DFT results

FeScSi2 (Pbam) by DFT (r2SCAN) -> unit cell volume (Z = 12) 681.6 Å³, volume per atom 14.20 Å³
Y2O2Se (P-3m1) by DFT (PBEsol) -> unit cell volume (5 atoms) 84.33 Å³
LuV2O6 (C2/m) by hybrid DFT (HSE06) -> unit cell volume (18 atoms) 214.0 Å³, volume per atom 11.89 Å³
Sr2CuGa7 (P-4m2) by DFT (r2SCAN) -> unit cell volume (Z = 1) 202.1 Å³
ScMnAsO (P4/nmm) by DFT (r2SCAN) -> unit cell volume (Z = 2) 123.4 Å³
Rb3ClBr2 (Immm) by hybrid DFT (HSE06) -> unit cell volume (12 atoms) 486.9 Å³
MoTaCN (P3m1) by DFT (r2SCAN) -> unit cell volume 42.74 Å³, number of formula units Z 1
ZnGaCN3 (P-421m) by r²SCAN+rVV10 -> unit cell volume (24 atoms) 291.6 Å³
SnSiGe2 (P-4m2) by GFN1-xTB (tight binding) -> unit cell volume 101.0 Å³, number of formula units Z 1, volume per atom 25.24 Å³
Cd4ZnS5 (I-4) by DFT (r2SCAN) -> unit cell volume 480.8 Å³, number of formula units Z 2
Al2LuScO6 (I-42m) by DFT (r2SCAN) -> unit cell volume 191.3 Å³, number of atoms in the cell 20
Cu2La4O4Se3 (R-3m) by r²SCAN+rVV10 -> unit cell volume (hexagonal axes, 39 atoms) 753.1 Å³